First-principles data

| Formula | Symmetry | Functional | DOS(E_F) [per eV per atom] |
|---|---|---|---|
| TmNi2Si2 | I4/mmm | r2SCAN | 0.60 |
| cubic ZrMoMn4 | No. 216 | r2SCAN | 0.63 |
| IrAu3Zn6 | P21/m | r2SCAN | 0.25 |
| orthorhombic La4AuZn | No. 62 | r2SCAN | 0.99 |
| hexagonal BaAgZn | No. 187 | r2SCAN | 0.68 |
| orthorhombic LaCuZn3 | No. 63 | r2SCAN | 0.66 |
| Ru2HfGa | P4/mmm | r2SCAN | 0.46 |
| tetragonal V4WCr5 | No. 123 | r2SCAN | 0.79 |
| Y3Ni8Pd | R3m | r2SCAN | 0.83 |
| tetragonal CaLaN | No. 129 | r2SCAN+rVV10 | 0.44 |
| tetragonal Ca3NbPd12 | No. 123 | r2SCAN | 0.51 |
| La4IrTe2S | P2/m | r2SCAN+rVV10 | 0.72 |